First-principles data

Formula & Space group & Method & Remark & Result \\
\hline
Fe₂NiSn & P4/mmm & HSE06 & another spin order may be lower & magnetic moment 6.30 μB/formula unit \\
zircon-type NbBO₄ & - & r2SCAN+rVV10 & - & M_tot 0.00 μB per formula unit \\